compound, symmetry, method, μ_orb of Rh (spins ∥ c) [μB], Fe orbital moment for magnetization along the a axis [μB], Rh orbital moment for magnetization along the a axis [μB]
GaRhFeMn, P-4m2, r2SCAN + SOC, -0.003, 0.051, 0.005